DFT results

Calculations on CuRhSe2 (P21/m) with r²SCAN with spin–orbit coupling yield a valence spin splitting of 0.00 meV, a valence spin splitting coefficient α of 0.00 eV Å, a conduction spin splitting of 0.00 meV and a conduction spin splitting coefficient α of 0.00 eV Å. With PBEsol, we obtain for GaYN₂ (P2/m, monoclinic) (in the ScGaN₂ lattice) a lowest optical phonon at the zone centre (negative if imaginary) of -194.4 cm⁻¹. With r2SCAN, we obtain for InBi2S4 (Pbam) a formation energy of -0.41 eV per atom. Calculations on AuSr₂As₂ (C2/m, monoclinic) with r²SCAN+rVV10 yield a states at Fermi level with spin-orbit coupling of 0.04 per eV per atom. With r²SCAN+rVV10, we obtain for FrSnSe3 (P-1) a volume of 34.6 Å³ per atom. With r²SCAN+D3(BJ)-ATM, we obtain for ZnTeO₄ (P2/c, monoclinic) a volume of 11.1 Å³ per atom. With r²SCAN+U, we obtain for PtNiNa₂O₄ (P2/m, monoclinic) a hole mass (along b) of 0.86 m_e and a hole mass (along a) of 11 m_e. Calculations on the (103) surface of Ba3Y2O6 (I4/mmm) (ending in Ba over 2 O, from the bulk band edges) with HSE06 yield a surface electron affinity of -0.22 eV. With r²SCAN+U, we obtain for FeTi₃P₆O₂₄ (R3, rhombohedral) an elastic constant (C11) of 114 GPa, an elastic constant (C12) of 19.1 GPa, an elastic constant (C13) of 28.4 GPa, an elastic constant (C33) of 58.3 GPa, an elastic constant (C44) of 52.6 GPa and an elastic constant (C14) of -9.5 GPa. With r2SCAN, we obtain for PdRh₅Mg₆ (Cmmm, orthorhombic) a resistivity times mean free path along worst axis of 10.1 ×10⁻¹⁶ Ω m². With r2SCAN, we obtain for CsRbB₂H₈ (R3̄m, rhombohedral) a calculated band gap of 6.05 eV. With r²SCAN with HSE06's shift, we obtain for tin zinc germanium oxide glass (Zn/(Sn+Zn+Ge) = 0.28, Ge/(Sn+Zn+Ge) = 0.2) (remark: a learned potential made the glass) a refractive index at 633 nm of 2.005.